First-principles data

Ce<sub>4</sub>PuO<sub>10</sub> (#139) by r2SCAN+U -> total magnetic moment per atom 0.00 μB/atom
Zn(OH)<sub>2</sub>·H<sub>2</sub>O (#146) by DFT-r2SCAN -> r2SCAN high-frequency relative permittivity 2.32
SnGeAs<sub>2</sub>Se<sub>2</sub> (#52) by HSE06+D3(BJ) (remark: doubtful: it includes the strain energy of another functional's geometry) -> energy relative to the composition-weighted average of GeAsSe and SnAsSe in their Pnna forms 4.643 meV per atom
yellow-phase CsSnI<sub>3</sub> (#62) by r2SCAN and r2SCAN+rVV10 -> total (electronic + ionic) dielectric constant 20.5
Ca4AgAsSe2 (I4/mmm), neutral Ag vacancy, Ag-rich by r2SCAN+rVV10 -> formation enthalpy -0.21 eV
Ca<sub>2</sub>N–AlGaN<sub>2</sub>(000-1) interface by r2SCAN with HSE06 band edges (remark: this method failed its lab check) -> Schottky barrier to the conduction band 4.10 eV, Schottky barrier to the valence band 0.09 eV
CdAl2SeTe3 (P1) by DFT-r2SCAN -> total (electronic + ionic) dielectric constant 9.4
Tb<sub>5</sub>S<sub>7</sub> (#12) by DFT-r2SCAN -> elastic stiffness C44 27.5 GPa, elastic stiffness C55 41.3 GPa, elastic stiffness C66 58.7 GPa, elastic stiffness C15 -6.4 GPa, elastic stiffness C25 -2.5 GPa, elastic stiffness C35 0.8 GPa
27R-SiC, B at the Si position (B<sub>Si</sub>), 3a site (0, 0, 0.44), most favorable growth conditions for the defect by r2SCAN with HSE06 band edges (remark: further charges may be stable) -> formation energy for E<sub>F</sub> in the middle of the band gap 1.51 eV
HfTe3 (Cmcm) by r2SCAN+rVV10 -> g(E<sub>F</sub>) 0.26 per eV per atom
Si4B4O7N4H2 (C2) by r2SCAN+rVV10 (remark: no self-trapped carrier was found) -> E<sub>ST</sub> (hole) 0.00 eV
monoclinic NiP<sub>2</sub>, (010) biaxial strain, ε = +3% by DFT-r2SCAN (remark: without LO-TO splitting) -> ω<sub>max</sub>(Γ) 445 cm⁻¹
SrRh<sub>2</sub>B<sub>2</sub> (#139) by DFT-r2SCAN (remark: metallic, and in good metals electrons carry most of the heat) -> ratio of bulk to shear moduli (K/G) 1.54, longitudinal wave speed c<sub>L</sub> 5.36 km/s, transverse sound velocity 3.16 km/s, average elastic wave velocity v<sub>m</sub> 3.50 km/s, Debye characteristic temperature 414 K, κ<sub>L</sub>,min 1.0 W/(m K)
Cs<sub>2</sub>LaNpSe<sub>4</sub> (#164) by r2SCAN+rVV10 -> effective mass of electrons 0.47 m₀
C<sub>13</sub>H<sub>11</sub>N<sub>3</sub>O<sub>2</sub>Os (#2) by r2SCAN+rVV10 -> volume per atom 9.8 Å³/atom
KSO2Br (Pmmn) by r2SCAN+rVV10 shifted to the HSE06 gap -> computed offset of the absorption onset above the band gap 0.01 eV, energy at which direct absorption first reaches 10 per micrometre 2.70 eV, α<sub>direct</sub> at λ = 589 nm 0.00 per μm, maximum theoretical PV efficiency for a 0.5-micrometer-thick absorber (direct absorption only) 8.8 %
SrSeBr (Cmce) by r2SCAN+rVV10 -> g(E<sub>F</sub>) 0.17 per eV per atom
MnP<sub>2</sub>O<sub>6</sub> (#15) by r2SCAN+U and HSE06 -> total (electronic + ionic) dielectric constant 6.2
TaNi4Zn3 (P4/mmm) by DFT-r2SCAN -> mean Bader basin volume V<sub>Bader</sub> of Ta 14.1 Å³, mean Bader basin volume V<sub>Bader</sub> of Ni 12.4 Å³, mean Bader basin volume V<sub>Bader</sub> of Zn 11.2 Å³
Zn<sub>5</sub>Ga<sub>2</sub> (#139) by DFT-r2SCAN -> computed energy gap 0.00 eV
ordered Mg<sub>0.5</sub>Cd<sub>0.5</sub>Te (#122) by r2SCAN+rVV10 -> band gap pressure coefficient 99.8 meV/GPa, computed slope of E<sub>g</sub> versus the natural logarithm of volume -4.04 eV, computed volume deformation potential of the minimum direct band gap -4.04 eV, bulk modulus (K) 40.5 GPa
La<sub>8</sub>Ge<sub>3</sub>SbTe<sub>4</sub> (#166) by r2SCAN+rVV10 -> E<sub>form</sub> -1.56 eV/atom
double perovskite Sr<sub>2</sub>CrSbO<sub>6</sub> (#87) by r2SCAN+U -> Cr quadrupolar coupling constant C<sub>Q</sub> (absolute value) 2.04 MHz, Cr NQR frequency ν<sub>NQR</sub> (highest line) 1.02 MHz, electric field gradient V<sub>zz</sub> at Sb 1.53 ×10²¹ V/m², η of the EFG at Sb 0.00, Sb quadrupolar coupling constant C<sub>Q</sub> (absolute value) 20.1 MHz, Sb NQR frequency ν<sub>NQR</sub> (highest line) 6.03 MHz
Sr4Mg2BiAsSb2 (Pm) by DFT-PBEsol (remark: doubtful) -> one-third of the trace of the high-frequency dielectric tensor 11.13, zero-frequency electronic refractive index (directional average) 3.336